{"compound": "SnC", "space_group": "P4_2/mnm, #136", "method": "DFT (r2SCAN)", "volume of the conventional unit cell [Å³]": 135.0, "number of atoms in the cell": 8, "volume per atom [Å³]": 16.88}
{"compound": "CdMgPt4La4", "space_group": "C2/m, #12", "method": "DFT (r2SCAN)", "cell volume [Å³]": 480.0, "number of formula units Z": 2}